intermetallic TiNbMo$_2$ in Fm$\bar{3}$m, No. 225 / PET-OMAD-S (machine-learned potential) / conventional cell volume (16 atoms): 252.8 Å³
HfZrSi2O8 in P422 / r2SCAN / conventional cell volume: 115.7 Å³ / number of formula units Z: 1
P$_2$S$_2$I$_4$ in C2/m, No. 12 / optB86b-vdW / conventional cell volume: 541.9 Å³ / number of formula units Z: 2
HfZrW4Mo2C6 in Pm / r2SCAN / conventional cell volume: 165.0 Å³ / number of formula units Z: 1 / volume per atom: 11.79 Å³
lithium iron(III) oxide (LiFeO$_2$) in I$\bar{4}$2d, No. 122 / HSE06 / conventional cell volume: 176.0 Å³ / number of formula units Z: 4
Y$_2$GeP in Cmcm, No. 63 / r2SCAN / conventional cell volume (Z = 4): 367.5 Å³
molybdenum titanium nitride (MoTiN$_2$) in P$\bar{6}$m2, No. 187 / MACE-MPA-0 (machine-learned potential) / conventional cell volume (Z = 1): 39.07 Å³ / volume per atom: 9.768 Å³
NbSiC2 in P3m1 / PET-OMat-S (machine-learned potential) / conventional cell volume: 99.59 Å³ / number of formula units Z: 2
2H-germanium / LDA / conventional cell volume (4 atoms): 87.27 Å³
Hg$_2$PbSeTe$_2$ in I4/mmm, No. 139 / MACE-MPA-0 (machine-learned potential) / conventional cell volume: 361.1 Å³ / number of atoms in the cell: 12
cesium lithium mercury selenide (CsLiHgSe$_2$) in I$\bar{4}$m2, No. 119 / PET-OMat-S+D3(BJ) (machine-learned potential) / conventional cell volume (10 atoms): 278.7 Å³ / volume per atom: 27.87 Å³
lithium silver protactinium sulfide (Li$_2$AgPaS$_4$) in P2/m, No. 10 / r2SCAN / conventional cell volume (Z = 1): 157.7 Å³
intermetallic Mg$_5$TiIn$_2$ in Amm2, No. 38 / r2SCAN / conventional cell volume: 339.4 Å³ / number of atoms in the cell: 16
K4BeP2 in R-3m / r2SCAN+rVV10 / conventional cell volume (hexagonal axes): 663.4 Å³ / number of atoms in the cell: 21
Na2AgF4 in P21/c / r2SCAN / conventional cell volume (Z = 2): 187.0 Å³
Nb$_2$CO in P$\bar{6}$m2, No. 187 / PBE / conventional cell volume: 45.49 Å³ / number of atoms in the cell: 4 / volume per atom: 11.37 Å³
hafnium titanium oxide (Hf$_2$TiO$_6$) in P2$_1$/c, No. 14 / r2SCAN0 / conventional cell volume: 395.3 Å³ / number of atoms in the cell: 36
lithium yttrium platinum silicide (LiYPtSi) in F$\bar{4}$3m, No. 216 / MACE-MPA-0 (machine-learned potential) / conventional cell volume: 269.5 Å³ / number of atoms in the cell: 16
SnRuGe in F-43m / revTPSS / conventional cell volume (12 atoms): 224.9 Å³
yttrium cadmium sulfide (Y$_4$CdS$_2$) in Cmcm, No. 63 / PBEsol / conventional cell volume (Z = 4): 674.5 Å³
KSrSb in F-43m / rSCAN / conventional cell volume: 512.5 Å³ / number of formula units Z: 4
HBr2 in C2/m / r2SCAN+rVV10 / conventional cell volume (12 atoms): 296.6 Å³
intermetallic La$_3$Al$_2$Sn$_2$ in Immm, No. 71 / r2SCAN / conventional cell volume (14 atoms): 411.4 Å³
tantalum sulfide (Ta$_3$S$_2$) in Aem2, No. 39 / r2SCAN / conventional cell volume (40 atoms): 733.2 Å³